## CuO₉S₃ in Cc, monoclinic
DFT (r2SCAN) results
isochoric specific heat capacity (298 K): 0.708 J g⁻¹ K⁻¹

## Ag₂AsBaGe in I4mm, tetragonal
DFT (r2SCAN) results
EFG tensor eigenvalue V_zz for Ge: 6.91 ×10²¹ V/m²
η of the EFG at Ge: 0.00
Ge quadrupolar coupling magnitude: 32.8 MHz
maximum germanium nuclear quadrupole resonance (NQR) frequency: 5.46 MHz
EFG tensor eigenvalue V_zz for As: 14.8 ×10²¹ V/m²
η of the EFG at As: 0.00

## CoS₃Sb in Pnma, orthorhombic
DFT (r2SCAN) results
one-dimensional r.m.s. amplitude of vibration of cobalt atoms at 0 K: 0.039 angstrom
one-dimensional r.m.s. amplitude of vibration of antimony atoms at 0 K: 0.043 angstrom
one-dimensional r.m.s. amplitude of vibration of sulfur atoms at 0 K: 0.049 angstrom

## MnAl4C2 in C2/m
DFT (r2SCAN) results
largest atom-resolved magnetic moment: 3.77 Bohr magnetons
magnetisation μ_0M: 0.00 T
absolute spin polarisation at the Fermi level: 0.00 %
energy gain of the FM state over the most stable alternative spin configuration: -22 meV per magnetic atom

## Ga₂LaNi₄Y in P6̄m2, hexagonal, biaxially strained by +2.4% in the (0001) plane
DFT (r2SCAN) results
strain perpendicular to the (0001) plane: -2.547 %

## AlNbPdPt in P4mm, tetragonal
DFT (r2SCAN) results
density of states at the Fermi level with spin-orbit coupling: 0.57 per eV per atom

## Mg₅Pd in Pmma, orthorhombic
DFT (r2SCAN) results
plasma energy ħω_p: 5.98 eV
Fermi velocity v_F (rms): 8.86 ×10⁵ m/s
ρ·λ: 12.8 ×10⁻¹⁶ Ω m²
minimum plasma frequency: 5.74 eV
max. plasma freq.: 6.41 eV
resistivity–mean free path product along the best axis: 11.6 ×10⁻¹⁶ Ω m²

## InP, Zn_{In}-V_{In} complex
hybrid DFT (HSE06) results
remark: Zn_In–v_In(0) can rearrange into a lower defect; the host may rearrange around Zn_In–v_In(0); Zn_In–v_In can rearrange into a lower defect
(0/3−) defect level above the top of the valence band: 1.22 eV
(0/3−) defect level below the bottom of the conduction band: 0.13 eV

## AgAl₂InSc₄ in R3̄m, rhombohedral
DFT (r2SCAN) results
plasma energy ħω_p: 2.80 eV
Fermi velocity v_F (rms): 2.85 ×10⁵ m/s
ρ·λ: 20.4 ×10⁻¹⁶ Ω m²
minimum plasma frequency: 2.78 eV
max. plasma freq.: 2.82 eV
resistivity–mean free path product along the best axis: 20.2 ×10⁻¹⁶ Ω m²

## Co₂Ir₅Ru₂ in P1̄, triclinic
DFT (r2SCAN) results
plasma energy ħω_p: 3.58 eV
Fermi velocity v_F (rms): 2.50 ×10⁵ m/s
ρ·λ: 10.4 ×10⁻¹⁶ Ω m²
minimum plasma frequency: 2.96 eV
max. plasma freq.: 3.96 eV
resistivity–mean free path product along the best axis: 8.85 ×10⁻¹⁶ Ω m²

## TaCr2 in Fd-3m, (210) surface, no spin
DFT (r2SCAN) results
surface energy per unit area: 3.6 J m-2

## AlGa₄Ir in I4/mcm, tetragonal
N12 results
theoretical band gap: 0.0 eV

## AlInSe₃ in Cmc2₁, orthorhombic
r2SCAN+rVV10 and r2SCAN results
frequency of the strongest IR mode: 388 cm⁻¹
I_IR of the strongest band: 427 km/mol
IR intensity summed over all modes: 1472 km/mol
max. polar LO freq.: 420 cm⁻¹

## AgBO₂ in I4̄2d, tetragonal
r2SCAN + spin-orbit coupling results
intrinsic a-axis conductivity normalised by the relaxation time τ at 900 K: 0.00057 ×10¹⁸ per Ω m s
ratio of c-axis electrical conductivity to relaxation time at 900 K without doping: 0.00049 ×10¹⁸ per Ω m s

## InMg₂Rh₄Ti in P4/mmm, tetragonal
DFT (r2SCAN) results
rigidity modulus: 83.1 GPa
Young's modulus E: 213 GPa
Poisson's ratio: 0.28
density: 8.61 g/cm^3
modulus of hydrostatic compression: 165 GPa
elastic anisotropy index Aᵁ: 0.04

## CrRh in Pmma, orthorhombic
DFT (r2SCAN) results
ε″ (interband, 3 eV): 22
ε″ (interband, 5 eV): 8.5